Compound, Space group, Case, Theory, Remark, Result
MgZrZnIn, "Pmmm, no. 47", "(010) slab, outermost layer MgIn, subsurface ZrZn", r2SCAN, -, work function φ 3.88 eV
Sc2AlSi, Amm2, -, r2SCAN, -, compression modulus 89 GPa
aluminium arsenide (AlAs), -, "diffusion of Al-site Si via Al vacancies, q=-2", HSE06, -, ΔEm for 3D migration 2.44 eV; max. ETS over solute jumps 2.44 eV
Co7PtNi2, "P3m1, no. 156", -, r2SCAN, -, total magnetic moment per atom 1.45 μB per atom
NiS, R-3m, -, LDA, -, softest optical mode frequency at q = 0 (negative if unstable) 159.5 cm-1
SbSeCl, "P3m1, no. 156", "2D sheet, 3-layer", rVV10, -, cleaving energy 0.42 J/m^2
Ba2LaSF5, "P4/nmm, no. 129", -, HSE06, -, "theoretical smallest direct band-gap energy Eg,dir 3.00 eV"
Ba16Zr12Ti3SiO48, "I4mm, no. 107", (001) slab, r2SCAN, may be polar, surface energy γ 1.15 J/m^2
TiTa2CoAl8, "Pmm2, no. 25", -, r2SCAN, -, D(E) averaged from about 0.4 eV below to about 0.4 eV above EF 0.481 states/eV per atom
ScPd2AgAl2, "P-3m1, no. 164", -, r2SCAN, -, V/N 16.4 A^3/atom
Cs2Rb3F5, C2/m, -, r2SCAN, -, E_f -2.83 eV atom⁻¹
LaAu4In3, "R-3m, no. 166", -, r2SCAN, -, unscreened plasma frequency 5.26 eV; r.m.s. Fermi speed 7.71 ×10⁵ m/s; figure of merit ρ0λ 14.6 ×10⁻¹⁶ Ω m²; minimum plasma frequency 3.68 eV; maximum plasma frequency 5.90 eV; resistivity–mean free path product along the best axis 12.2 ×10⁻¹⁶ Ω m²
BaPdHfSe3, "Cmcm, no. 63", -, r2SCAN, -, absolute value of eQV_zz/h at the hafnium nucleus 687 MHz; max. NQR freq. (Hf) 134 MHz
strontium silicofluoride (SrSiF6), "R-3m, no. 166", -, HSE06, -, "theoretical smallest direct band-gap energy Eg,dir 10.07 eV; theoretical Eg^SOC 10.07 eV"
C14H19NO2, "P21, no. 4", -, r2SCAN+rVV10, -, energy spacing of the two uppermost valence bands 0.17 eV
Zr2MoNi, "P4/mmm, no. 123", -, r2SCAN, -, reflectivity at 450 nm 50 %; reflectivity at 550 nm 56 %; reflectivity at 633 nm 58 %; reflectivity at 650 nm 58 %